DFT results

formula & space group & functional & result \\
\hline
tetragonal Na$_{2}$PdH$_{4}$ & I4/mmm, #139 & r²SCAN & mean net atomic charge of Na from Bader analysis 0.85 e; mean net atomic charge of Pd from Bader analysis -0.14 e; mean net atomic charge of H from Bader analysis -0.39 e \\
monoclinic CaCu$_{3}$P$_{2}$ & C2/m, #12 & r²SCAN & mean net atomic charge of Ca from Bader analysis 1.41 e; mean net atomic charge of Cu from Bader analysis 0.16 e; mean net atomic charge of P from Bader analysis -0.94 e \\
hexagonal Ce$_{8}$CoGa$_{3}$ & P6$_{3}$mc, #186 & r²SCAN & mean net atomic charge of Ce from Bader analysis 0.74 e; mean net atomic charge of Co from Bader analysis -1.30 e; mean net atomic charge of Ga from Bader analysis -1.54 e \\
tetragonal TlCu$_{6}$S$_{4}$ & I4/mmm, #139 & r²SCAN & mean net atomic charge of Tl from Bader analysis 0.65 e; mean net atomic charge of Cu from Bader analysis 0.51 e; mean net atomic charge of S from Bader analysis -0.92 e \\